{"compound": "Ag₂CoSiO₄", "space_group": "No. 121", "method": "DFT-PBEsol", "remark": "without LO-TO splitting", "highest phonon wavenumber at q = 0 (without LO–TO splitting) [cm-1]": 831}